Crystal & Method & Remark & Result \\
\hline
R-3m RbNdO2(0001) on P63mc ZnO(10-10) & r2SCAN+rVV10 & - & ideal work of separation 0.367 J m-2; shortest film–substrate distance 3.08 angstrom; dipole potential step across the interface -2.78 eV \\
SrO(100)/Ba₃SiO₅(001) junction & r2SCAN+rVV10 & - & ideal work of separation 0.586 J m-2; shortest film–substrate distance 2.42 angstrom; dipole potential step across the interface 0.567 eV \\
V₃Sb(110)/ZrRh₃(110) junction & r2SCAN+rVV10 & - & ideal work of separation 6.34 J m-2; shortest film–substrate distance 2.26 angstrom; CPD -0.612 eV \\
Mo₅Si₃(101)/LaMg₃(110) junction & r2SCAN+rVV10 & - & ideal work of separation 2.75 J m-2; shortest film–substrate distance 2.59 angstrom; CPD 0.844 eV \\
CsAgO(110)/KYS₂(10-14) junction & r2SCAN+rVV10 & - & ideal work of separation 0.47 J m-2; shortest film–substrate distance 2.18 angstrom; dipole potential step across the interface -2.16 eV \\
CaMoO₄(001) (scheelite structure)–Pb(001) interface & r2SCAN+rVV10 & this method failed a lab check: a work of adhesion's change between two substrates & ideal work of separation 0.31 J m-2; work of adhesion (lesser of the work of separation and twice the metal surface energy) 0.31 J m-2; contact angle (CA) 110 degrees \\
Ca(111)/ZnO(10-10) junction, fit 4 & r2SCAN+rVV10 & this method failed a lab check: work of separation & ideal work of separation 2.04 J m-2 \\
CoSi(100)/Ca₄P₂O(001) junction & r2SCAN+rVV10 & this method failed a lab check: work of separation & ideal work of separation 1.92 J m-2 \\
Fm-3m NiSi2(111) on Pnma SrZnO2(001) & r2SCAN+rVV10 & this method failed a lab check: work of separation & ideal work of separation 1.78 J m-2 \\
fcc Co(111)/TaGe₂(0001) junction & r2SCAN+rVV10 & - & ideal work of separation 3.61 J m-2; shortest film–substrate distance 2.31 angstrom; CPD 0.684 eV \\
CsCuO(110)/YNiSb(110) junction & r2SCAN+rVV10 & - & ideal work of separation 0.578 J m-2; shortest film–substrate distance 2.17 angstrom; dipole potential step across the interface -2.90 eV \\
Ag(100)/Ti₅Si₄(001) junction & r2SCAN+rVV10 & - & ideal work of separation 2.47 J m-2; shortest film–substrate distance 2.52 angstrom; CPD 0.638 eV \\
La₂Hf₂O₇(110)/Ga₂Se₃(010) junction & r2SCAN+rVV10 & - & ideal work of separation 0.76 J m-2; shortest film–substrate distance 1.84 angstrom; dipole potential step across the interface -1.20 eV \\
AlGaAs₂(100) [zincblende (110)]/Na₃AgO₂(112) junction & r2SCAN+rVV10 & - & ideal work of separation 1.52 J m-2; shortest film–substrate distance 1.74 angstrom; dipole potential step across the interface 2.41 eV \\
ZnAl₂Se₄(001)/Ca₂Sn(001) junction & r2SCAN+rVV10 & - & ideal work of separation 1.11 J m-2; shortest film–substrate distance 2.51 angstrom; dipole potential step across the interface 1.88 eV \\
ferroelectric orthorhombic ZrO₂(100)/La₂SiO₅(100) junction & r2SCAN+rVV10 & - & ideal work of separation 1.51 J m-2; shortest film–substrate distance 2.05 angstrom; dipole potential step across the interface 1.58 eV \\
CuInSe₂(101)/TiO₂(110) (P4₂/mnm) junction & r2SCAN+rVV10 & - & ideal work of separation 0.654 J m-2; shortest film–substrate distance 2.20 angstrom; dipole potential step across the interface 0.0961 eV \\
C2/m NbTe2(20-1) on P42/mnm MgF2(101) & r2SCAN+rVV10 & this method failed a lab check: work of separation & ideal work of separation 0.235 J m-2 \\
InGa₃N₄(010) [wurtzite (11-20)]/NaCl(100) junction & r2SCAN+rVV10 & - & ideal work of separation 0.992 J m-2; shortest film–substrate distance 2.30 angstrom; dipole potential step across the interface 1.55 eV \\
Ti₅Al₂C₃(0001)/SrTiO₃(100) junction & r2SCAN+rVV10 & this method failed a lab check: work of separation & ideal work of separation 3.21 J m-2 \\
SrCl₂(110)/Mg₂Sn(110) junction, fit 4 & r2SCAN+rVV10 & - & ideal work of separation 0.472 J m-2; shortest film–substrate distance 2.52 angstrom; dipole potential step across the interface -2.16 eV \\
ZnTe(110)/ZnGa₂O₄(110) junction & r2SCAN+rVV10 & - & ideal work of separation 0.946 J m-2; shortest film–substrate distance 1.97 angstrom; dipole potential step across the interface -0.0987 eV \\
Pm-3m CoAl(100) on Cmc21 SrBi2Ta2O9(100) & r2SCAN+rVV10 & this method failed a lab check: work of separation & ideal work of separation 3.13 J m-2 \\
Fm-3m Ag(100) on P-3m1 SrZn2As2(10-11) & r2SCAN+rVV10 & this method failed a lab check: work of separation & ideal work of separation 0.997 J m-2 \\
GaP(100)/Rh₂O₃(100) junction & r2SCAN+rVV10 & - & ideal work of separation 2.55 J m-2; shortest film–substrate distance 2.04 angstrom; dipole potential step across the interface -0.13 eV \\
TiSb₂(112)/TiAl(101) junction, fit 3 & r2SCAN+rVV10 & - & ideal work of separation 2.53 J m-2; shortest film–substrate distance 2.70 angstrom; CPD 0.140 eV \\
KMnF₃(110)/NiFe₂O₄(100) [spinel (110)] junction & r2SCAN+rVV10 & - & ideal work of separation 1.79 J m-2; shortest film–substrate distance 1.94 angstrom; dipole potential step across the interface -0.46 eV \\
BaTiF₆(10-10)/hexagonal CdSe(11-20) junction & r2SCAN+rVV10 & - & ideal work of separation 0.31 J m-2; shortest film–substrate distance 2.43 angstrom; dipole potential step across the interface -0.33 eV \\
Sb(0001)/hexagonal GaN(11-20) junction & r2SCAN+rVV10 & this method failed a lab check: work of separation & ideal work of separation 0.601 J m-2 \\
LiF(100)/BeO(10-10) junction & r2SCAN+rVV10 & - & ideal work of separation 0.863 J m-2; shortest film–substrate distance 1.61 angstrom; dipole potential step across the interface -1.06 eV \\
hexagonal La(0001)/BAs(110) junction & r2SCAN+rVV10 & this method failed a lab check: work of separation & ideal work of separation 2.34 J m-2 \\
Pb₃O₄(110)/Cs₂PtCl₆(111) junction & r2SCAN+rVV10 & - & ideal work of separation 0.354 J m-2; shortest film–substrate distance 3.11 angstrom; dipole potential step across the interface 0.0619 eV \\